Calculated properties

DFT (r2SCAN) gives BiGaMg6 (space group Amm2) a modulus of the bismuth nuclear quadrupole coupling e²Qq/h of 82.3 MHz and a max. NQR freq. (Bi) of 13.0 MHz.
r2SCAN+rVV10 with HSE06 band edges predicts that the Sr3P4(010) (Fdd2)/ZnS(110) (F-43m) interface has a hole barrier from Sr3P4 into ZnS of 1.87 eV and an electron barrier from ZnS into Sr3P4 of -0.03 eV.
DFT (PBEsol) predicts that Cu2FePd6 (space group Fmmm) has a net spin moment of 0.51 μB/atom.
HSE06+SOC gives ordered Sr3Sb0.5P1.5 (space group P21/m) an intrinsic electron or hole concentration at 900 K of 3.5e+16 cm⁻³.
r2SCAN+rVV10 with HSE06 band edges gives a Se monovacancy in wurtzite MgSe (space group P63mc) (growth conditions most conducive to defect formation) (remark: further charges may be stable) a formation energy at the VBM for charge state +2 of -2.39 eV, a formation energy at the VBM for charge state +1 of -0.37 eV, a formation energy at the VBM for charge state 0 of 1.62 eV, a formation energy at the VBM for charge state -1 of 5.40 eV and a formation energy at the VBM for charge state -2 of 9.83 eV.
DFT (r2SCAN) gives P on In's site next to Sn on In's site in zinc-blende InP (space group F-43m) an energy of the lowest-lying structure found with net charge +3 and pair distance 5.91 Å, referenced to the closest pair of -0.19 eV.
DFT (r2SCAN) gives Ca3Sn4Y3 (space group Amm2) an ε_2 at 0.5 eV excluding the intraband (Drude) term of 26, an ε_2 at 0.75 eV excluding the intraband (Drude) term of 23, an ε_2 at 1 eV excluding the intraband (Drude) term of 18, an ε_2 at 1.25 eV excluding the intraband (Drude) term of 15, an ε_2 at 1.5 eV excluding the intraband (Drude) term of 20 and an ε_2 at 2 eV excluding the intraband (Drude) term of 17.
r2SCAN+rVV10 with HSE06 band edges gives a Bi monovacancy in Bi2Ge2S5 (space group P-3m1) (growth conditions most conducive to defect formation) (remark: further charges may be stable; By its imaginary polar vibration the perfect crystal would distort at 0 K, and these numbers are for the undistorted form) a ΔH_f (E_F = E_VBM + E_g/2) of -0.38 eV.